r²SCAN+rVV10 with HSE06 band edges gives Pt(100) (Fm$\bar{3}$m) on top of RbDyO$_2$(10$\bar{1}$1) (R$\bar{3}$m) (remark: this method failed a lab check: a barrier's change between two metals on one substrate; 4f levels left out) a barrier height Φ$_{Bn}$ of 2.35 eV and a barrier height Φ$_{Bp}$ of 2.69 eV.

r²SCAN with HSE06 band edges predicts that ZrRu in contact with SiGe(110) (remark: this method failed its lab check) has a barrier height Φ$_{Bn}$ of 0.52 eV and a barrier height Φ$_{Bp}$ of 0.51 eV.

r²SCAN+rVV10 with HSE06 band edges gives Al(110) (Fm$\bar{3}$m) on top of AlGaAs$_2$(100) (P$\bar{4}$m2) [zincblende (110)] (remark: this method failed a lab check: a barrier's change between two metals on one substrate) a barrier height Φ$_{Bn}$ of 0.994 eV and a barrier height Φ$_{Bp}$ of 0.756 eV.

r²SCAN+rVV10 with HSE06 band edges predicts that R-3m HgIn(10-14) on P21/c Ca3WO6(001) (remark: this method failed a lab check: a barrier's change between two metals on one substrate) has a barrier height Φ$_{Bn}$ of 0.89 eV and a barrier height Φ$_{Bp}$ of 3.73 eV.

r²SCAN+rVV10 with HSE06 band edges gives P63/mmc Ti(10-10) on Pm-3m RbCaF3(100) (remark: this method failed a lab check: a barrier's change between two metals on one substrate) a barrier height Φ$_{Bn}$ of 0.782 eV and a barrier height Φ$_{Bp}$ of 7.94 eV.

r²SCAN+rVV10 with HSE06 band edges predicts that Fm-3m TiN(100) on Pm-3m RbAu(110) (remark: this method failed a lab check: a barrier's change between two metals on one substrate) has a barrier height Φ$_{Bn}$ of -0.125 eV and a barrier height Φ$_{Bp}$ of 0.305 eV.

r²SCAN+rVV10 with HSE06 band edges gives Im-3m V(110) on F-43m NbRuSb(110) (remark: this method failed a lab check: a barrier's change between two metals on one substrate) a barrier height Φ$_{Bn}$ of 0.404 eV and a barrier height Φ$_{Bp}$ of 0.589 eV.

r²SCAN with HSE06 band edges gives FeCo$_2$Si in contact with 4H-SiC(0001) (remark: this method failed its lab check) a barrier height Φ$_{Bn}$ of 1.07 eV and a barrier height Φ$_{Bp}$ of 2.06 eV.

r²SCAN with hybrid band edges predicts that the ML WS$_2$/Al$_{0.6}$Mg$_{0.4}$O$_{1.3}$ interface (remark: a learned potential made the glass; this method failed its lab check) has an electron barrier height of 2.429 eV and a hole barrier height of 2.337 eV.

r²SCAN+rVV10 with HSE06 band edges gives Mo(110) (Im$\bar{3}$m) on top of CaNb$_2$O$_6$(010) (Pbcn) (remark: this method failed a lab check: a barrier's change between two metals on one substrate) a barrier height Φ$_{Bn}$ of 1.03 eV and a barrier height Φ$_{Bp}$ of 4.25 eV.

r²SCAN with HSE06 band edges gives GdSi in contact with Ga$_2$AsSb(110) (remark: this method failed a lab check: a barrier's change between two contacts on one III–V crystal; this method failed a lab check: a barrier's change between two nitrides or other such compounds on Si or Ge; 4f levels left out) a barrier height Φ$_{Bn}$ of 0.0496 eV and a barrier height Φ$_{Bp}$ of 0.362 eV.

r²SCAN+rVV10 with HSE06 band edges gives Fm-3m Pt(100) on I4/mmm Sr2TiO4(001) (remark: this method failed a lab check: a barrier's change between two metals on one substrate) a barrier height Φ$_{Bn}$ of 0.487 eV and a barrier height Φ$_{Bp}$ of 3.05 eV.

r²SCAN with HSE06 band edges gives VRh$_3$ in contact with F-terminated diamond(110) (remark: this method failed its lab check) a barrier height Φ$_{Bn}$ of 1.05 eV and a barrier height Φ$_{Bp}$ of 4.25 eV.

r²SCAN+rVV10 with HSE06 band edges predicts that LuMg(100) (Pm$\bar{3}$m) on top of GaAs(100) (F$\bar{4}$3m) (remark: this method failed a lab check: a barrier's change between two metals on one substrate) has a barrier height Φ$_{Bn}$ of 0.41 eV and a barrier height Φ$_{Bp}$ of 0.90 eV.

r²SCAN+rVV10 with HSE06 band edges predicts that monolayer ZrS2 on WSi2(110) (remark: this method failed a lab check: a barrier's change between two contacts, against spectra) has a barrier height Φ$_{Bn}$ of 0.378 eV and a barrier height Φ$_{Bp}$ of 1.608 eV.

r²SCAN with hybrid band edges gives the GaP/Ga$_2$O$_3$ interface (remark: a learned potential made the glass; this method failed its lab check) an electron barrier height of -0.652 eV and a hole barrier height of 3.101 eV.

r²SCAN with HSE06 band edges gives CuAl on Ge(001) (remark: this method failed its lab check) a barrier height Φ$_{Bn}$ of 0.48 eV and a barrier height Φ$_{Bp}$ of 0.17 eV.

r²SCAN+rVV10 with HSE06 band edges gives CuAu(101) deposited on BaO-ended BaSnO$_3$(001) (cubic perovskite type) a barrier height Φ$_{Bn}$ of 0.18 eV.

r²SCAN+rVV10 with HSE06 band edges predicts that HfN(100) (Fm$\bar{3}$m) on top of MgF$_2$(100) (P4$_2$/mnm) (remark: this method failed a lab check: a barrier's change between two metals on one substrate) has a barrier height Φ$_{Bn}$ of 1.60 eV and a barrier height Φ$_{Bp}$ of 8.03 eV.

r²SCAN+rVV10 with HSE06 band edges predicts that TaB$_2$(10$\bar{1}$2) (P6/mmm) on top of PbO(100) (Pbcm), coincidence cell 2 (remark: this method failed a lab check: a barrier's change between two metals on one substrate) has a barrier height Φ$_{Bn}$ of 0.235 eV and a barrier height Φ$_{Bp}$ of 2.66 eV.

r²SCAN with HSE06 band edges predicts that Lu$_3$Si$_5$ in contact with Si(100), with Mo segregation (remark: this method failed its lab check) has a barrier height Φ$_{Bn}$ of 0.14 eV and a barrier height Φ$_{Bp}$ of 0.98 eV.

r²SCAN with HSE06 band edges predicts that Ru2Si on AlP(110) (remark: this method failed a lab check: a barrier's change between two contacts on one III–V crystal; this method failed a lab check: a barrier's change between two nitrides or other such compounds on Si or Ge) has a barrier height Φ$_{Bn}$ of 0.535 eV and a barrier height Φ$_{Bp}$ of 1.72 eV.

r²SCAN+rVV10 with HSE06 band edges gives Fm-3m Pd(110) on F-43m ScAuSn(110) (remark: this method failed a lab check: a barrier's change between two metals on one substrate) a barrier height Φ$_{Bn}$ of 0.32 eV and a barrier height Φ$_{Bp}$ of -0.16 eV.

r²SCAN+rVV10 with HSE06 band edges gives ZrGe$_2$(010) (Cmcm) on top of SnF$_4$(001) (I4/mmm) (remark: this method failed a lab check: a barrier's change between two metals on one substrate) a barrier height Φ$_{Bn}$ of 0.14 eV and a barrier height Φ$_{Bp}$ of 5.40 eV.

r²SCAN+rVV10 with HSE06 band edges gives Pnma Cr3C2(001) on Cmc21 Si2N2O(110) (remark: this method failed a lab check: a barrier's change between two metals on one substrate) a barrier height Φ$_{Bn}$ of 3.43 eV and a barrier height Φ$_{Bp}$ of 3.23 eV.

r²SCAN+rVV10 with HSE06 band edges predicts that TiAl(001) (P4/mmm) on top of Ga$_4$GeO$_8$(20$\bar{1}$) (C2/m) (remark: this method failed a lab check: a barrier's change between two metals on one substrate) has a barrier height Φ$_{Bn}$ of 0.591 eV and a barrier height Φ$_{Bp}$ of 3.66 eV.

r²SCAN+rVV10 with HSE06 band edges gives monolayer SnO on ZrSiS (remark: this method failed a lab check: a barrier's change between two contacts, against spectra) a barrier height Φ$_{Bn}$ of 2.53 eV and a barrier height Φ$_{Bp}$ of 1.46 eV.

r²SCAN with HSE06 band edges predicts that Sc3In on GaP(001) (remark: this method failed its lab check) has a barrier height Φ$_{Bn}$ of 0.82 eV and a barrier height Φ$_{Bp}$ of 1.42 eV.

r²SCAN with HSE06 band edges gives LuB$_2$ in contact with ZnO(000$\bar{1}$) (remark: this method failed its lab check) a barrier height Φ$_{Bn}$ of -0.48 eV and a barrier height Φ$_{Bp}$ of 2.98 eV.

r²SCAN with HSE06 band edges gives TiSb$_2$ in contact with Si(111) (remark: this method failed its lab check) a barrier height Φ$_{Bn}$ of 0.41 eV and a barrier height Φ$_{Bp}$ of 0.71 eV.

r²SCAN+rVV10 with HSE06 band edges predicts that ML arsenene/Ir(110) (remark: the sheet didn't stay whole; this method failed a lab check: a barrier's change between two contacts, against spectra) has a barrier height Φ$_{Bn}$ of 0.958 eV and a barrier height Φ$_{Bp}$ of 1.147 eV.

r²SCAN+rVV10 with HSE06 band edges gives Zn(0001) deposited on C(110) (diamond structure) a barrier height Φ$_{Bn}$ of 4.09 eV.